| Formula | Space group | Method | Result |
|---|---|---|---|
| HfKO$_{6}$ScTi | F$\bar{4}$3m, #216 | LDA | unit cell volume 479.1 Å³; number of atoms in the cell 40; volume per atom 11.98 Å³ |
| OS$_{7}$Si$_{4}$ | P1, #1 | PBEsol | unit-cell volume (12 atoms) 250.3 Å³; volume per atom 20.86 Å³ |